DFT results

SrLa12Co6 (Im-3) was studied in DFT (r2SCAN), where its main component V_zz of the EFG tensor at Sr equals 0.15 ×10²¹ V/m², its asymmetry parameter of the electric field gradient at Sr equals 0.58, its unsigned quadrupole coupling constant (QCC) of Sr equals 1.11 MHz, its max. NQR freq. (Sr) equals 0.180 MHz, its main component V_zz of the EFG tensor at La equals -10.4 ×10²¹ V/m² and its asymmetry parameter of the electric field gradient at La equals 0.46.
Within r2SCAN+U, Cs2VO(P2O7) (Pnma, orthorhombic) is found to have a main component V_zz of the EFG tensor at V of 8.19 ×10²¹ V/m², an asymmetry parameter of the electric field gradient at V of 0.02, an unsigned quadrupole coupling constant (QCC) of V of 10.3 MHz, a max. NQR freq. (V) of 2.21 MHz, a main component V_zz of the EFG tensor at P of 5.91 ×10²¹ V/m² and an asymmetry parameter of the electric field gradient at P of 0.72.
SrCa2MgPd (P4/mmm, tetragonal) was studied in DFT (r2SCAN), where its main component V_zz of the EFG tensor at Pd equals -12.4 ×10²¹ V/m², its asymmetry parameter of the electric field gradient at Pd equals 0.00, its unsigned quadrupole coupling constant (QCC) of Pd equals 197 MHz and its max. NQR freq. (Pd) equals 59.2 MHz.
Within r2SCAN+rVV10, CsGdPo2 (R-3m, rhombohedral) is found to have a main component V_zz of the EFG tensor at Cs of -8.71 ×10²¹ V/m², an asymmetry parameter of the electric field gradient at Cs of 0.00, an unsigned quadrupole coupling constant (QCC) of Cs of 0.723 MHz, a max. NQR freq. (Cs) of 0.155 MHz, a main component V_zz of the EFG tensor at Gd of 0.60 ×10²¹ V/m² and an asymmetry parameter of the electric field gradient at Gd of 0.13.